Simulation summary

Q: What does r2SCAN give for hexagonal La<sub>3</sub>CuSiS<sub>7</sub>(11-20) (#173) (La-terminated, with LaS beneath)?
A: The surface energy is 0.90 J/m².

Q: What does HSE06 give for trigonal TiMo<sub>3</sub>Ga<sub>2</sub>C<sub>2</sub>(11-20) (#156) (7.6 Å film) (remark: doubtful: it includes the strain energy of another functional's geometry)?
A: The surface energy is 2.53 J/m².

Q: What does r2SCAN give for tetragonal LiY<sub>2</sub>AlO(1 0 0) (#123)?
A: The surface energy is 1.21 J/m².

Q: What does r2SCAN+rVV10 give for bcc elemental iron(1 0 0)?
A: The surface energy is 2.67 J/m².
In experiments on Fe (Im-3m), the mean surface energy is 2 J/m² (rounded value).

Q: What does PBEsol give for cubic ordered Hf<sub>0.75</sub>Ti<sub>0.25</sub>N(1 0 0) (#221)?
A: The surface energy is 1.63 J/m².

Q: What does r2SCAN give for monoclinic Pb<sub>3</sub>Os<sub>2</sub>O<sub>8</sub>(1 1 -1) (#10)?
A: The surface energy is 0.30 J/m².

Task: estimate the LDA result for orthorhombic Ta<sub>2</sub>Al<sub>3</sub>(1 0 0) (#43) (6.8 Å film) (remark: doubtful: it includes the strain energy of another functional's geometry).
Answer: surface energy 1.89 J/m²

Q: What does r2SCAN give for the (021) surface of HoNi2B2 (C2/c) (no spin)?
A: The surface energy is 1.98 J/m².

Q: What does r2SCAN give for the (0001) surface of InTi4N3 (P63/mmc)?
A: The surface energy is 1.78 J/m².

Task: estimate the r2SCAN result for hexagonal KMo<sub>6</sub>N<sub>9</sub>(0001) (#189).
Answer: surface energy 0.41 J/m²

Q: What does r2SCAN give for tetragonal ErLuH<sub>2</sub>O<sub>2</sub>(2 0 1) (#115)?
A: The surface energy is 1.12 J/m².

Task: estimate the r2SCAN result for orthorhombic ordered Ta<sub>0.5</sub>Nb<sub>0.5</sub>Ni<sub>3</sub>(0 0 1) (#25) (no spin).
Answer: surface energy 2.39 J/m²

Task: estimate the r2SCAN result for cubic Ta<sub>2</sub>MoIr(3 3 1) (#225).
Answer: surface energy 2.86 J/m²

Q: What does r2SCAN+rVV10 give for cubic TlInCl<sub>2</sub>(1 1 0) (#198)?
A: The surface energy is 0.25 J/m².

Q: What does r2SCAN give for the (11-1) surface of Sr2Fe3RuSi4 (P1)?
A: The surface energy is 1.20 J/m².

Task: estimate the r2SCAN result for monoclinic Au<sub>4</sub>In(0 0 1) (#12) (terminated by half a layer of In, with Au beneath).
Answer: surface energy 0.87 J/m²

Q: What does HSE06 give for the (100) surface of YbFe4Ge2 (P42/mnm) (3.5 Å film) (remark: doubtful: it includes the strain energy of another functional's geometry)?
A: The surface energy is 1.38 J/m².

Task: estimate the SevenNet-0 (machine-learned potential) result for monoclinic Y<sub>5</sub>ZrN<sub>6</sub>(0 1 0) (#12) (10.2 Å film).
Answer: surface energy 1.46 J/m²

Task: estimate the r2SCAN result for orthorhombic AgGe<sub>2</sub>P<sub>3</sub>(3 1 1) (#36) (remark: may be polar).
Answer: surface energy 0.57 J/m²

Task: estimate the r2SCAN result for orthorhombic magnesium hydroxide fluoride(0 1 1) (#62).
Answer: surface energy 0.75 J/m²

Q: What does r2SCAN give for rhombohedral Ca<sub>2</sub>AuO<sub>2</sub>Cl(10-14) (#166)?
A: The surface energy is 0.63 J/m².

Q: What does PBEsol give for monoclinic PtNi<sub>3</sub>(0 1 0) (#12) (3.9 Å film)?
A: The surface energy is 2.52 J/m².

Q: What does WC give for orthorhombic rhodium monoarsenide(1 0 0) (#62) (14.1 Å film) (remark: doubtful: it includes the strain energy of another functional's geometry)?
A: The surface energy is 1.84 J/m².

Task: estimate the mBEEF result for orthorhombic TiNiAl<sub>2</sub>(0 0 1) (#63) (15.6 Å film) (remark: doubtful: it includes the strain energy of another functional's geometry).
Answer: surface energy 2.36 J/m²